1. TiCuAl3 (space group P3m1): PET-MAD-S 1.6 (machine-learned potential) ΔHf -0.18 eV atom⁻¹
2. CsMn(CO3)2 (space group P-1): r²SCAN+U shifted to the HSE06 gap long-wavelength index of refraction 1.76, ε_inf 3.09, refractive index at 589 nm 1.82, long-wavelength refractive-index anisotropy 0.331, optical birefringence at 589 nm 0.405, νd 14
3. TiNi3Al2 (space group P-3m1): r2SCAN CIELAB lightness L* 73, redness (a*) 0.00, b* (CIELAB color) -4, C* value in CIELAB color space 4
4. CaRhAl5 (space group P4/mmm), Na_Ca, 1-in-4 replacement: PBEsol energy of substitution 1.58 eV
5. La2InSbTe6 (space group Cm): r²SCAN+D3(BJ) (remark: without LO-TO splitting) highest optical phonon frequency at Γ 172 cm^-1
6. Ba2AuAl6Si4 (space group R-3m): r2SCAN elastic stiffness C11 133 GPa, elastic stiffness C12 38.2 GPa, elastic stiffness C13 35.9 GPa, elastic stiffness C33 124 GPa, elastic stiffness C44 35.4 GPa, elastic stiffness C14 13.6 GPa
7. C6H6Cl2FeN2S2 (space group C2/c): r²SCAN+rVV10 Cl quadrupolar coupling magnitude 14.0 MHz, highest zero-field quadrupole resonance frequency of the Cl nuclei 7.15 MHz
8. Mg2Pd5Au (space group I4/mmm): r2SCAN ρλ figure of merit along the worst transport axis 9.89 ×10⁻¹⁶ Ω m²
9. La3RhSn2 (space group Pnma): r2SCAN density of states at the Fermi level with spin-orbit coupling 0.14 per eV per atom
10. PtLi3 (space group Pmmm): r2SCAN cell volume per atom 14.5 Å³/atom
11. Sr3Al3TaSi2O14 (space group P321): r2SCAN elastic stiffness C11 167 GPa, elastic stiffness C12 66.5 GPa, elastic stiffness C13 77.2 GPa, elastic stiffness C33 210 GPa, elastic stiffness C44 64.9 GPa, elastic stiffness C14 -4.3 GPa
12. Pd14AgAl (space group Amm2): r2SCAN average Bader volume of Pd 15.5 Å³, average Bader volume of Ag 15.2 Å³, average Bader volume of Al 7.4 Å³
13. SrMnHfN3 (space group P2_1/m): r²SCAN shifted to the HSE06 gap long-wavelength index of refraction 2.72, ε_inf 7.40, refractive index at 589 nm 3.53, long-wavelength refractive-index anisotropy 0.616, optical birefringence at 589 nm 1.666, direct optical absorption onset E_onset at 1 μm⁻¹ 2.01 eV
14. Sb4S2Se3Te (space group Pm): PET-OMAD-S+D3(BJ) (machine-learned potential) cell volume per atom 25.2 Å³/atom
15. ErLuO2(O2) (space group Cm): HSE06 (remark: 4f levels left out) calculated energy band gap 5.92 eV
16. CaMg2Au4Al (space group R-3m): r2SCAN elastic stiffness C11 145 GPa, elastic stiffness C12 60.7 GPa, elastic stiffness C13 54.8 GPa, elastic stiffness C33 60.0 GPa, elastic stiffness C44 25.8 GPa, elastic stiffness C14 -11.3 GPa
17. Ag2S (space group P2_12_12): r²SCAN+rVV10 ΔHf -0.08 eV atom⁻¹; vs measured: Ag2S (α, orthorhombic, P21/c): formation enthalpy = -32.6 kJ/mol (298 K)
18. CaAgSn (space group P-6m2): r2SCAN CIELAB lightness L* 81, redness (a*) -3, b* (CIELAB color) 0.00, C* value in CIELAB color space 3
19. Cu2CrS4 (space group I-42m): rVV10 C33 35.22 GPa, C44 11.35 GPa, VRH Poisson's ratio 0.262
20. Sc2Pt4Ga3 (space group C2/m): r2SCAN bare intraband plasma frequency ħω_p 3.64 eV, minimum principal-axis bare plasma energy ħω_p,min 2.97 eV, ħω of the lowest plasmon 14.14 eV, negative of the ratio of the real to the imaginary part of the permittivity at 633 nm 0.14, solar absorptance αs (opaque) 43 %, luminous transmittance T_lum for a 10 nm thin film 27 %
21. SrCaN (space group C2/m): r²SCAN+rVV10 CIELAB lightness L* 52, redness (a*) 3, b* (CIELAB color) -5, C* value in CIELAB color space 6
22. EuPtSb (space group Pnma): r2SCAN elastic shear modulus 43.4 GPa, Young's modulus of elasticity 112 GPa, Poisson ratio 0.29, crystallographic density Dx 11.1 g/cm3, hydrostatic bulk modulus 89.2 GPa, Ranganathan–Ostoja-Starzewski anisotropy index 0.20
23. Ca2PdZn6 (space group P-3m1): r2SCAN electronic density of states at the Fermi level N(EF) 0.40 per eV per atom
24. LaInO3 (space group P6_3/mmc): PBEsol calculated largest spacing between adjacent energy levels near the Fermi level 2.226 eV, calculated gap between the highest occupied and lowest unoccupied levels 2.226 eV
25. Ba2Ir2Ga5 (space group P4/mmm): r2SCAN ΔHf -0.56 eV atom⁻¹
26. NaLi2NpI6 (space group R3): r²SCAN+rVV10 Li–I nearest-neighbor distance 2.96 angstrom, Na–I nearest-neighbor distance 3.11 angstrom, Np–I nearest-neighbor distance 3.11 angstrom
27. NdZnPO (space group R-3m): r²SCAN+SOC intrinsic electrical conductivity divided by the relaxation time at 900 K 0.0017 ×10¹⁸ per Ω m s
28. ilmenite LiNbO3, F_O: r²SCAN with HSE06 band edges (1+/0) donor level above the valence band 4.07 eV
29. BeAg2TiS4 (space group I-42m): PBEsol (remark: doubtful) relative permittivity εr (electronic contribution, averaged over directions) 9.103, directionally averaged long-wavelength refractive index 3.017
30. TiTa2 (space group P4_2/mnm): r2SCAN ρλ figure of merit along the worst transport axis 26.5 ×10⁻¹⁶ Ω m²
31. Rb2SnH5F (space group I4mm), uniaxial strain ε = +1.5% along [100]: r2SCAN cell volume per atom 17.6 Å³/atom
32. Ca2OTe (space group P4/nmm): r2SCAN conduction-band effective mass parallel to the ab plane 0.27 m0, electron mass parallel to the c-axis 1.4 m0